Simulation summary

Calculations on Zr2In3 (P4/m, tetragonal) with r²SCAN yield a bulk modulus of 94 GPa.

Calculations on Nb2NiIr5 (Amm2, orthorhombic) with r²SCAN yield an elastic constant (C44) of 168 GPa, an elastic constant (C55) of 135 GPa and an elastic constant (C66) of 145 GPa.

Calculations on MgRh2B (Pmma) with r²SCAN (remark: elastically unstable) yield a density of 7.73 g/cm³.

With SevenNet-0 (machine-learned potential), we obtain for Ti3Mo2Si2C7 (R3m, rhombohedral) (biaxial ε∥ = -1.5%, (0001) plane) a volume of 12.1 Å³ per atom.

Calculations on CuTaAl6 (P4/mmm, tetragonal) with PET-MAD-S 1.6 (machine-learned potential) yield a volume of 15.1 Å³ per atom.

Calculations on C7H5CuN6S (P21/c, monoclinic) with HSE06 yield a calculated band gap of 1.68 eV.

With r²SCAN, we obtain for AuAlS2 (R-3m) (at 600 K) a cubic forces at classical thermal displacements percent of harmonic of 23, a four phonon percent of heat carrying phonons scattering of 22 and a tunnelling percent of conductivity of 3.

With r²SCAN, we obtain for Sc4NiIr2 (R-3m, rhombohedral) a colour CIELAB (L*) of 74, a colour CIELAB (a*) of 5, a colour CIELAB (b*) of 9 and a colour CIELAB (C*) of 11.